r²SCAN run on tetragonal Pt₄PdV₅ (P4/mmm, #123) finished: net magnetic moment μ = 0.00 μB/atom